Simulation summary

With r2SCAN, we obtain for Cr4B [P4/mcc] a crystallographic density D_x of 5.79 g/cc, an E_compound − E_competing phases of 441 meV atom⁻¹, an E_coh per atom of 3.76 eV atom⁻¹ and a total density of states (TDOS) at E_F of 0.36 per eV per atom. As measured, Cr4B (orthorhombic, Fddd) has a density of 6.28 g/cm³.